We ran r2SCAN+rVV10 on Al$_5$C$_3$N(0001) with a Zn$_2$V$_2$O$_7$(110) overlayer and found that its work of separation is 1.23 J/m², its shortest distance across is 1.85 Å and its interface dipole is 1.30 eV.
We ran r2SCAN+rVV10 on LaHICl (P6$_3$mc) and found that its rms displacement at 298 K (Cl, c) is 0.123 Å and its rms displacement at 298 K (Cl, perpendicular to c) is 0.123 Å.